Calculated properties

Crystal  Space group  Method  Bulk modulus B [GPa]
AuPdO<sub>2</sub>  C2/m  DFT (r2SCAN)  125
Al<sub>4</sub>Zn<sub>4</sub>Mg<sub>5</sub>  I4/m  DFT (r2SCAN)  62
In<sub>2</sub>Bi<sub>5</sub>O<sub>12</sub>  C2/m  DFT (r2SCAN)  114
Ag6Au2Sb  Immm  DFT (r2SCAN)  102
Hg<sub>2</sub>Au<sub>2</sub>Ba<sub>3</sub>As<sub>4</sub>  P-3m1  hybrid DFT (HSE06)  52
AlNb<sub>2</sub>SiAs<sub>2</sub>  P-4m2  DFT (r2SCAN)  151
Ruddlesden–Popper TiSmNaO<sub>4</sub>  P4/nmm  DFT (r2SCAN)  126
Hf2PSe2  R-3m  r2SCAN+rVV10  51
BiRh<sub>2</sub>AsS<sub>2</sub>  P2<sub>1</sub>  PET-OMat-S (machine-learned potential)  117
Ni<sub>60</sub>Y<sub>11</sub>C<sub>6</sub>  Im-3m  DFT (r2SCAN)  171
Th<sub>2</sub>YH<sub>6</sub>  Immm  DFT (PBEsol)  94
SnIrZr  P-62c  DFT (r2SCAN)  169
Li3LaAs2  P-3m1  r2SCAN+rVV10  55
LaAgSn2(P2S6)2  P1  DFT (r2SCAN)  25
Mo<sub>5</sub>Nb  Cmmm  DFT (r2SCAN)  256
SnRh<sub>3</sub>Mg<sub>2</sub>  Cmmm  DFT (r2SCAN)  148
Ag3SeF  R3  DFT (PBEsol)  50
CuSb  P6<sub>3</sub>/mmc  r2SCAN+rVV10  97
Al<sub>4</sub>RhCoFe<sub>2</sub>  R-3m  DFT (PBEsol)  198
Li3TaSe2Te2  Cmm2  HISS  9
Mn<sub>2</sub>CaSbO<sub>4</sub>  C2/c  r2SCAN+U  116
Ni<sub>3</sub>Co<sub>4</sub>V<sub>2</sub>  C2/m  DFT (r2SCAN)  199
SnAg<sub>2</sub>BaTe<sub>3</sub>S  P1  r2SCAN+rVV10  31
AgHg2GaSe4  I-42m  PET-OMat-S (machine-learned potential)  45